DFT results

compound	space group	method	cell volume V (12 atoms) [Å³]
TiRuTe	F-43m	DFT-PBE	230.8